DFT results

Compound; Space group; Theory; Remark; Result
CsUVO6; Pbcm; r2SCAN; -; total spin moment 0.00 μB per formula unit
trigonal SrAg₂Se₂; P-3m1, trigonal; r2SCAN; -; net magnetic moment 0.00 μB/formula unit
orthorhombic Ru₃Co; Imm2, orthorhombic; SCAN; another spin order may be lower; magnetic moment 1.20 μB per formula unit
monoclinic Y(OH)₂Cl; P2₁/m, monoclinic; r2SCAN+rVV10; -; total spin moment 0.00 μB per formula unit
MoCoB; Pnma; PBEsol; -; net magnetisation per formula unit 0.00 μB
HfS2; P63/mmc; r2SCAN+rVV10; -; net moment 0.00 μB/formula unit
Mn2Ag4GaSi; R-3m; WC; another spin order may be lower; total magnetic moment 8.23 μB per formula unit
tetragonal CrPt₁₂Al₃; P4/mmm, tetragonal; r2SCAN; -; total spin moment 0.00 μB/formula unit
triclinic Sr₁₆Y₇Bi₈RhO₄₈; P-1, triclinic; r2SCANh; -; net magnetisation 0.00 μB per formula unit
tetragonal ScNb₂Pd; P4mm, tetragonal; r2SCAN; -; magnetic moment 0.00 μB per formula unit
orthorhombic Ni₅Sn; Cmmm, orthorhombic; r2SCAN; -; magnetic moment 2.10 μB per formula unit
tetragonal Fe₂SiO₄; I-42d, tetragonal; r2SCAN+U; -; net magnetic moment 0.00 μB per formula unit
Mg3MnTe4; P-4m2; r2SCAN+rVV10; -; total magnetic moment per formula unit 0.00 μB
tetragonal FeRh₄Ir₄; I4/mmm, tetragonal; r2SCAN; -; net moment per formula unit 2.07 μB
cubic Ca₂NF; Fd-3m, cubic; r2SCAN; -; total spin moment 0.00 μB per formula unit
orthorhombic CaVGe₂O₇; Ama2, orthorhombic; r2SCAN; another spin order may be lower; net moment 1.00 μB/formula unit